| Compound | Symmetry | Method | Result |
|---|---|---|---|
| Mn<sub>2</sub>Rb<sub>3</sub>Br<sub>8</sub> | #166 | r2SCAN+U+rVV10 | volume of the conventional unit cell (hexagonal axes, 39 atoms) 1358 Å³ |
| In<sub>2</sub>La<sub>2</sub>Se<sub>5</sub>S | #8 | HSE06+D3(BJ) | volume of the conventional unit cell (20 atoms) 571.9 Å³ |